{"formula": "NaLi3GeO4", "sg": "I41/a", "xc": "r2SCAN", "electron effective mass mn* (density of states) [m0]": 0.51, "300 K effective density of conduction-band states NC [per cm³]": 9.2e+18, "energy separation to the next conduction band [eV]": 1.75, "hole mass [m0]": 11, "effective hole mass for density of states calculations [m0]": 9.6, "effective valence band density of states (300 K) [per cm³]": 7.5e+20}
{"formula": "Tl2PuSbSe4", "sg": "P2/m", "xc": "r2SCAN+rVV10", "electron effective mass mn* (density of states) [m0]": 0.59, "300 K effective density of conduction-band states NC [per cm³]": 1.1e+19, "energy offset of the next same-spin conduction band [eV]": 0.13, "hole mass [m0]": 8.6, "effective hole mass for density of states calculations [m0]": 4.0, "effective valence band density of states (300 K) [per cm³]": 2e+20}
{"formula": "orthorhombic MnGdTlS3", "sg": "Cmcm", "xc": "r2SCAN+rVV10", "electron effective mass mn* (density of states) [m0]": 4.4, "300 K effective density of conduction-band states NC [per cm³]": 2.3e+20, "energy offset of the next same-spin conduction band [eV]": 0.08, "hole mass [m0]": 1.6, "effective hole mass for density of states calculations [m0]": 2.7, "effective valence band density of states (300 K) [per cm³]": 1.1e+20}
{"formula": "trigonal WNaKCl6", "sg": "P-31c", "xc": "r2SCAN+U+rVV10", "electron effective mass mn* (density of states) [m0]": 1.6, "300 K effective density of conduction-band states NC [per cm³]": 5.3e+19, "energy offset of the next same-spin conduction band [eV]": 0.00, "energy of the opposite-spin conduction band minimum above the CBM [eV]": 0.99, "hole mass [m0]": 4.3, "effective hole mass for density of states calculations [m0]": 4.2}